DFT results

PET-OMAD-S+D3(BJ) (machine-learned potential) run on aluminium nitride finished: unit cell volume (Z = 2) = 41.11 Å³
r²SCAN run on Sc8Se7S5 [C2] finished: unit cell volume = 919.5 Å³, number of formula units Z = 2
r²SCAN run on V8Os [I4/mmm] finished: unit cell volume (Z = 2) = 238.7 Å³, volume per atom = 13.26 Å³
r²SCAN run on tantalum diphosphide [P6/mmm] finished: unit cell volume (Z = 1) = 43.86 Å³
r²SCAN run on BaSr3Ag [Pm-3m] finished: unit cell volume = 256.2 Å³, number of atoms in the cell = 5, volume per atom = 51.24 Å³
PET-OMat-S (machine-learned potential) run on TiMn6Al3As3 [P-6m2] finished: unit cell volume = 181.7 Å³, number of formula units Z = 1, volume per atom = 13.98 Å³
GGA-PBEsol run on wurtzite zinc monosulfide finished: unit cell volume (4 atoms) = 77.09 Å³
GGA-PBEsol run on Sr2AgAuCu2Si4 [C222] finished: unit cell volume = 363.6 Å³, number of atoms in the cell = 20
HSE06+D3 run on thallium selenide iodide [P4/mnc] finished: unit cell volume (22 atoms) = 776.6 Å³, volume per atom = 35.30 Å³
r²SCAN run on copper(II) cyanamide [P63/mmc] finished: unit cell volume (Z = 2) = 80.89 Å³, volume per atom = 10.11 Å³
r²SCAN run on Y6FeSn2 [P-62m] finished: unit cell volume = 252.1 Å³, number of atoms in the cell = 9
GGA-PBE run on ilmenite-type lithium metatantalate [R-3] finished: unit cell volume (hexagonal axes, Z = 6) = 345.9 Å³
r²SCAN run on rocksalt calcium monoselenide finished: unit cell volume (8 atoms) = 209.9 Å³
r2SCAN+D4 run on In3AlAs3Bi [Amm2] finished: unit cell volume = 463.5 Å³, number of formula units Z = 2, volume per atom = 28.97 Å³
r2SCAN+D3 run on LiCu3TiS4 [P-43m] finished: unit cell volume = 159.8 Å³, number of atoms in the cell = 9
r2SCAN+rVV10 run on La3MoAs5 [Pcca] finished: unit cell volume (Z = 4) = 941.8 Å³
PET-OMAD-S (machine-learned potential) run on B3 beryllium telluride finished: unit cell volume (8 atoms) = 177.1 Å³, volume per atom = 22.13 Å³
r²SCAN run on CaCu2SiAs [I4mm] finished: unit cell volume (Z = 2) = 167.1 Å³
r²SCAN run on ilmenite silver metaantimonate [R-3] finished: unit cell volume (hexagonal axes) = 414.3 Å³, number of atoms in the cell = 30
r²SCAN run on CuAl2S4 [Fd-3m] finished: unit cell volume (56 atoms) = 970.5 Å³, volume per atom = 17.33 Å³
r2SCAN+D3(BJ) run on YScAlN3 [P3m1] finished: unit cell volume (6 atoms) = 67.63 Å³
r2SCAN+D3(BJ) run on TaPt2S5Te [Cm] finished: unit cell volume (Z = 2) = 370.8 Å³, volume per atom = 20.60 Å³
r²SCAN run on lithium fluoride [P42/mnm] finished: unit cell volume = 82.24 Å³, number of atoms in the cell = 8
MACE-MPA-0 (machine-learned potential) run on GaInAsSb [P3m1] finished: unit cell volume = 119.2 Å³, number of atoms in the cell = 4
LDA run on VW [P21/m] finished: unit cell volume = 55.91 Å³, number of atoms in the cell = 4
LDA run on MgCdTe2 [P3m1] finished: unit cell volume = 133.4 Å³, number of formula units Z = 1, volume per atom = 33.36 Å³
r²SCAN run on K4ReO4 [C2/m] finished: unit cell volume (Z = 2) = 350.8 Å³
PET-OMAD-S (machine-learned potential) run on NaCl-type yttrium monoselenide finished: unit cell volume = 184.2 Å³, number of formula units Z = 4
r²SCAN run on La3Ir3Si [C2/m] finished: unit cell volume = 645.4 Å³, number of formula units Z = 4
r²SCAN run on Ti2Nb3Cd5 [Amm2] finished: unit cell volume = 388.2 Å³, number of formula units Z = 2
GGA-PBEsol run on SrGeCl6 [Fm-3m] finished: unit cell volume (32 atoms) = 1088 Å³
r²SCAN run on Ni2InAs [Pbcm] finished: unit cell volume = 246.1 Å³, number of atoms in the cell = 16